| Formula | Symmetry | Method | Result |
|---|---|---|---|
| tungsten monophosphide | P-6m2, #187 | GGA-PBEsol | unit cell volume 28.56 Å³; number of formula units Z 1 |
| Sr2SiGeN4 | I-4 | SevenNet-l3i5 (machine-learned potential) | unit cell volume 225.6 Å³; number of atoms in the cell 16; volume per atom 14.10 Å³ |
| PtPd₃Ni₂Si₃ | Amm2, #38 | SevenNet-l3i5 (machine-learned potential) | unit cell volume 241.5 Å³; number of formula units Z 2; volume per atom 13.42 Å³ |
| KCuPuBr₅ | C2/c, #15 | r2SCAN+rVV10 | unit cell volume (32 atoms) 1049 Å³; volume per atom 32.77 Å³ |
| NbRu₅Al₄ | P4/mmm, #123 | PET-OMat-S (machine-learned potential) | unit cell volume 141.4 Å³; number of atoms in the cell 10 |
| Zr₂Si₃ | Pmma, #51 | r²SCAN | unit cell volume 342.2 Å³; number of atoms in the cell 20; volume per atom 17.11 Å³ |
| K2Ce(PO4)2 | I41/amd | SCAN | unit cell volume (52 atoms) 825.8 Å³ |
| LaTh | Fd-3m, #227 | r2SCAN+rVV10 | unit cell volume (32 atoms) 1052 Å³; volume per atom 32.89 Å³ |
| WNb3 | P4/mmm | GGA-PBEsol | unit cell volume (4 atoms) 67.83 Å³ |
| ordered Ta₀.₅Nb₀.₅N | Pm, #6 | r²SCAN | unit cell volume 137.5 Å³; number of atoms in the cell 12 |
| GaAlN2 | P3m1 | GGA-PBEsol | unit cell volume 43.68 Å³; number of formula units Z 1 |
| NbAsF | Cmmm | PET-MAD-S 1.6 (machine-learned potential) | unit cell volume (12 atoms) 206.1 Å³; volume per atom 17.18 Å³ |
| chalcopyrite silver aluminium diselenide | I-42d, #122 | MACE-MPA-0 (machine-learned potential) | unit cell volume (16 atoms) 406.3 Å³ |
| Zr4NbN5 | I4/mmm | r²SCAN | unit cell volume 236.0 Å³; number of formula units Z 2 |
| Cs₂GeBrCl₃ | Cm, #8 | r2SCAN+rVV10 | unit cell volume 490.7 Å³; number of atoms in the cell 14 |
| CuZnGe2O6 | R3 | GGA-PBE | unit cell volume (hexagonal axes) 298.9 Å³; number of formula units Z 3; volume per atom 9.964 Å³ |
| NbFeSb | P63mc | TM | unit cell volume 98.99 Å³; number of formula units Z 2 |
| kesterite Cu2ZnSiS4 | I-4 | r²SCAN | unit cell volume 286.7 Å³; number of atoms in the cell 16 |
| InGa₄N₅ | Cm, #8 | PET-OMAD-S (machine-learned potential) | unit cell volume 242.5 Å³; number of formula units Z 2 |
| NbMoSi3C5 | P3m1 | r²SCAN | unit cell volume 115.5 Å³; number of formula units Z 1 |
| CoBN₂ | P-6m2, #187 | DFT-LDA | unit cell volume (Z = 1) 40.85 Å³; volume per atom 10.21 Å³ |
| Nb₆Al₇ | R-3m, #166 | SevenNet-l3i5 (machine-learned potential) | unit cell volume (hexagonal axes) 647.6 Å³; number of atoms in the cell 39; volume per atom 16.61 Å³ |
| Ta₄W₅ | I4/mmm, #139 | PET-OMat-S (machine-learned potential) | unit cell volume 305.8 Å³; number of formula units Z 2; volume per atom 16.99 Å³ |
| SrCaCuZn | R3m, #160 | r2SCAN+rVV10 | unit cell volume (hexagonal axes) 356.4 Å³; number of formula units Z 3 |
| Pb2SnS2Te | Imm2 | GGA-PBEsol | unit cell volume (Z = 2) 331.8 Å³ |
| MoCrC2 | P63/mmc | PET-OMat-S (machine-learned potential) | unit cell volume (8 atoms) 75.06 Å³ |
| Ba₃SrO₄ | Pm-3m, #221 | r2SCAN+rVV10 | unit cell volume 160.8 Å³; number of formula units Z 1 |
| NiAs-type MnO | P63/mmc | r2SCAN+U | unit cell volume 43.24 Å³; number of atoms in the cell 4 |
| Zr4Ta2C5 | C2/m | GGA-PBEsol | unit cell volume 289.2 Å³; number of formula units Z 2 |
| Bi₁₁PtTa₃MoO₂₈ | P1, #1 | r²SCAN | unit cell volume (Z = 1) 651.2 Å³ |
| Sc₂MgSi₂ | P4/mbm, #127 | GGA-PBEsol | unit cell volume (Z = 2) 181.7 Å³; volume per atom 18.17 Å³ |
| In4AlN3Sb2 | Imm2 | r²SCAN | unit cell volume (20 atoms) 421.7 Å³; volume per atom 21.09 Å³ |